Simulation summary

## antiperovskite Er3TlC(210) surface [Pm-3m]
r2SCAN meta-GGA results
E_surf: 1.64 J m-2

## Bi2SeS2 [R-3m], electrons
r2SCAN + SOC results
remark: The undoped crystal's own electrons and holes change the coefficient by 10 μV/K or more up to 10¹⁸ per cm³ at 600 K and up to 10¹⁹ at 900 K, and the second set's often at heavier doping and lower temperature too. Those values hang on the gap, and on giving electrons and holes the same relaxation time. r2SCAN usually makes a gap too narrow. HSE06 gives these bands a gap of 0.62 eV
thermoelectric power (TEP) at room temperature with doping of 1e+18 per cubic centimetre: -326 uV/K
thermoelectric power (TEP) at room temperature with doping of 1e+19 per cubic centimetre: -151 uV/K
thermoelectric power (TEP) at room temperature with doping of 1e+20 per cubic centimetre: -51 uV/K

## CaAuBiSe3 [P2_1/m]
PET-OMAD-S (machine-learned potential) results
remark: without LO-TO splitting
highest phonon wavenumber at q = 0 (without LO–TO splitting): 189 cm⁻¹

## CoNiGe2Si2 [R3m], +3% equibiaxial strain in (0001)
vdW-DF2 results
electronic density of states near the Fermi level (within about 0.2 eV): 0.301 states/eV per atom

## orthorhombic perovskite BaTiO3, C substitutional on O, Wyckoff position 4e (0.5, 0.24, 0.27), at the chemical potential limit most favorable to the defect
r2SCAN with HSE06 band edges results
remark: By its imaginary polar vibration the perfect crystal would distort at 0 K, and these numbers are for the undistorted form
formation energy at the VBM for charge state -1: 6.46 eV
formation energy at the VBM for charge state -2: 9.04 eV

## PbCd2Se3 [C2/c], neutral vacancy on the Se sublattice (site 2 of 2), supercell size: 36 atoms
r2SCAN meta-GGA results
computed largest gap near E_F: 0.433 eV
computed electronic gap between occupied and empty levels: 0.000 eV

## glassy Al2O3/Ta2O5-doped SiO2 (6.2 mol% Al2O3 and 6.2 mol% Ta2O5)
r2SCAN meta-GGA results
remark: a learned potential made the glass
formation energy: -2.926 eV per atom

## Cs3Au3Bi2(001) surface [P2_1/m]
r2SCAN meta-GGA results
remark: perhaps lowered by a distortion
E_surf: 0.16 J m-2

## V3PtN [Pm-3m]
DFT (PBEsol) results
computed E_gap: 0.00 eV

## NbCo2Pd [P4/mmm]
r2SCAN meta-GGA results
magnetic moment: 0.22 μB per atom

## ZrCu5/GaN (0001) Schottky contact
r2SCAN with HSE06 band edges results
remark: this method failed its lab check
electron injection barrier: 0.74 eV
hole injection barrier: 2.42 eV

## V2CSn MAX phase [P63/mmc]
SevenNet-0 (machine-learned potential) results
lowest optical-branch frequency at the BZ center (negative for an imaginary mode): 57.80 cm⁻¹